First-principles data

## sodalite-type Cd4Al6O12Te
r2SCAN results
calculated density: 4.27 g cm⁻³
decomposition energy ΔEd (compound minus competing phases): -15 meV/atom
E_coh: 5.25 eV/atom

## Sc2Cu4ZnGa3 (space group P-4m2)
r2SCAN results
remark: elastically unstable
calculated density: 6.61 g cm⁻³

## Mg2RuBr6 (space group P-31m, trigonal)
r2SCAN results
calculated density: 4.31 g cm⁻³
decomposition energy ΔEd (compound minus competing phases): 43 meV/atom
E_coh: 3.20 eV/atom

## glassy silicon oxynitride (SiO1.455N0.364)
r²SCAN+rVV10 results
remark: a learned potential made the glass
mass density (ρ): 2.509 g cm⁻³
Young's modulus of elasticity: 105 GPa
mean coordination of the cations: 3.99
average nearest-neighbor bond length: 1.652 angstrom
ΔEf: -2.49 eV/atom

## VPd15B8 (space group Cm, monoclinic)
r2SCAN results
calculated density: 9.42 g cm⁻³
decomposition energy ΔEd (compound minus competing phases): 96 meV/atom
E_coh: 5.06 eV/atom
density of states at the Fermi energy: 0.31 per eV per atom

## ZnScGaTiO6 (space group P21/m, monoclinic)
r2SCAN results
calculated density: 4.69 g cm⁻³
E_coh: 5.76 eV/atom

## Ba2MoO5 (space group P212121, orthorhombic)
r2SCAN results
calculated density: 6.06 g cm⁻³
decomposition energy ΔEd (compound minus competing phases): -34 meV/atom
E_coh: 5.81 eV/atom

## wurtzite-stannite copper cadmium germanium sulfide (space group Pmn21, orthorhombic)
r2SCAN results
calculated density: 4.62 g cm⁻³
decomposition energy ΔEd (compound minus competing phases): -4 meV/atom
E_coh: 3.59 eV/atom
measured: density 4.595 g/cm³ (wurtz-stannite, 300 K, X-ray)

## ScTi2Zn2 (space group C2/m, monoclinic)
r2SCAN results
calculated density: 5.33 g cm⁻³

## chromium(IV) oxide (space group Cmcm, orthorhombic)
r²SCAN+U results
calculated density: 4.17 g cm⁻³
decomposition energy ΔEd (compound minus competing phases): 119 meV/atom
measured: CrO2 (P42/mnm): density 4.9 g/cm³

## BaMgSe2 (space group Pnma, orthorhombic)
r²SCAN+rVV10 results
calculated density: 4.73 g cm⁻³
decomposition energy ΔEd (compound minus competing phases): 24 meV/atom
E_coh: 4.28 eV/atom

## PdTi2S4 (space group C2/m)
r²SCAN+rVV10 results
calculated density: 4.56 g cm⁻³
E_coh: 5.13 eV/atom
density of states at the Fermi energy: 0.219 per eV per atom

## Al2NbVTe6 (space group P-1, triclinic)
r²SCAN+rVV10 results
calculated density: 5.56 g cm⁻³
decomposition energy ΔEd (compound minus competing phases): 60 meV/atom
E_coh: 3.92 eV/atom
density of states at the Fermi energy: 0.30 per eV per atom

## SrAu2B2 (space group Fddd, orthorhombic)
r2SCAN results
calculated density: 9.680 g cm⁻³
mean nearest-neighbour distance: 2.377 angstrom
a: 5.957 angstrom
length of lattice vector b: 10.46 angstrom
unit-cell edge length c: 11.08 angstrom
mean bond length between the Au site and its 4 nearest neighbours: 2.219 angstrom

## BeSi2O5 (space group P-1, triclinic)
r²SCAN+rVV10 results
calculated density: 2.42 g cm⁻³
decomposition energy ΔEd (compound minus competing phases): 44 meV/atom
E_coh: 6.48 eV/atom

## uranium trisilicide (space group Pm-3m, cubic), under biaxial strain of +1.5% in the (001) plane
r2SCAN results
calculated density: 8.151 g cm⁻³
mean nearest-neighbour distance: 2.842 angstrom
shortest U–X distance (X in the first shell): 2.842 angstrom
maximum distance from U to its first-shell neighbors: 2.876 angstrom
strain along the (001) plane normal: -0.939 %
measured: unstrained USi3 (Pm-3m): density 8.11 g/cm³

## La2FePdGe4 (space group Amm2, orthorhombic)
r2SCAN results
calculated density: 7.32 g cm⁻³

## La3AlSe6 (space group Cmc21)
r2SCAN results
calculated density: 5.15 g cm⁻³
decomposition energy ΔEd (compound minus competing phases): 6 meV/atom
E_coh: 5.09 eV/atom

## Cu3WSe5 (space group P63/mmc)
r²SCAN+rVV10 results
calculated density: 6.08 g cm⁻³
decomposition energy ΔEd (compound minus competing phases): 284 meV/atom
E_coh: 3.86 eV/atom
density of states at the Fermi energy: 0.46 per eV per atom

## Ag2GeSeS2 (space group Cmc21, orthorhombic)
r²SCAN+rVV10 results
calculated density: 5.17 g cm⁻³
decomposition energy ΔEd (compound minus competing phases): 19 meV/atom
E_coh: 3.47 eV/atom

## KLiNb2Se4 (space group P-3m1, trigonal)
r²SCAN+rVV10 results
calculated density: 5.62 g cm⁻³
decomposition energy ΔEd (compound minus competing phases): 11 meV/atom
E_coh: 4.59 eV/atom

## Zn2GeSe4 (space group I-42m, tetragonal)
r2SCAN results
calculated density: 5.023 g cm⁻³
mean nearest-neighbour distance: 2.398 angstrom
a: 5.699 angstrom
unit-cell edge length c: 10.57 angstrom
average distance from Zn to its 4 nearest neighbors: 2.459 angstrom

## Al2SbP (space group P-4m2, tetragonal)
r2SCAN results
calculated density: 3.49 g cm⁻³
decomposition energy ΔEd (compound minus competing phases): 78 meV/atom

## B2 YMg (space group Pm-3m)
r2SCAN results
calculated density: 3.39 g cm⁻³
decomposition energy ΔEd (compound minus competing phases): -25 meV/atom
E_coh: 3.04 eV/atom
density of states at the Fermi energy: 1.18 per eV per atom